We ran DFT (r2SCAN) on tetragonal Ge1 In1 Pd1 Pt4 in P4/mmm and found that its distance to the convex hull is 0.0 meV per atom, its cohesive energy of the solid is 5.21 eV/atom, its N(EF) is 0.34 per eV per atom, its Sommerfeld parameter γ from the bare DOS at EF is 5.60 mJ/(mol K²), its crystal density is 15.66 g cm⁻³ and its ΔEf with SOC is -0.448 eV/atom.

We ran DFT (r2SCAN) on rhombohedral Mo2 Nb2 Ta3 in R3̄m and found that its distance to the convex hull is 36 meV per atom, its cohesive energy of the solid is 6.95 eV/atom, its N(EF) is 0.97 per eV per atom, its Sommerfeld parameter γ from the bare DOS at EF is 15.96 mJ/(mol K²), its crystal density is 12.65 g cm⁻³ and its ΔEf with SOC is -0.093 eV/atom.

We ran DFT (r2SCAN) on Sc2NbNi9 in P4/mmm and found that its distance to the convex hull is 5 meV per atom, its cohesive energy of the solid is 5.05 eV/atom, its N(EF) is 0.34 per eV per atom, its Sommerfeld parameter γ from the bare DOS at EF is 9.7 mJ/(mol K²) and its crystal density is 8.04 g cm⁻³.

We ran DFT (r2SCAN) on hexagonal Co1 Ga3 Sc3 Si2 in P6̄2m and found that its distance to the convex hull is 23 meV per atom, its cohesive energy of the solid is 4.53 eV/atom, its N(EF) is 0.26 per eV per atom, its Sommerfeld parameter γ from the bare DOS at EF is 5.40 mJ/(mol K²) and its crystal density is 5.24 g cm⁻³.

We ran DFT (r2SCAN) on cubic Al2 Co6 Hf3 in Im3̄m and found that its distance to the convex hull is 121 meV per atom, its cohesive energy of the solid is 5.33 eV/atom, its N(EF) is 1.01 per eV per atom, its Sommerfeld parameter γ from the bare DOS at EF is 26.2 mJ/(mol K²), its crystal density is 10.18 g cm⁻³ and its ΔEf with SOC is -0.367 eV/atom.

When tetragonal As4 Ni3 Sr2 Zn1 in P4̄m2 is calculated with DFT (r2SCAN), the distance to the convex hull is 49 meV per atom, the cohesive energy of the solid is 3.75 eV/atom, the N(EF) is 0.36 per eV per atom, the Sommerfeld parameter γ from the bare DOS at EF is 8.5 mJ/(mol K²) and the crystal density is 6.67 g cm⁻³.

When monoclinic Ir1 La4 Sn2 in C2/m is calculated with DFT (r2SCAN), the distance to the convex hull is 38 meV per atom, the cohesive energy of the solid is 5.04 eV/atom, the N(EF) is 0.95 per eV per atom, the Sommerfeld parameter γ from the bare DOS at EF is 15.75 mJ/(mol K²), the crystal density is 7.46 g cm⁻³ and the ΔEf with SOC is -0.840 eV/atom.

We ran DFT (r2SCAN) on orthorhombic Ag1 Ir1 Sc3 in Cmcm and found that its distance to the convex hull is 84 meV per atom, its cohesive energy of the solid is 4.96 eV/atom, its N(EF) is 0.58 per eV per atom, its Sommerfeld parameter γ from the bare DOS at EF is 6.80 mJ/(mol K²), its crystal density is 7.49 g cm⁻³ and its ΔEf with SOC is -0.545 eV/atom.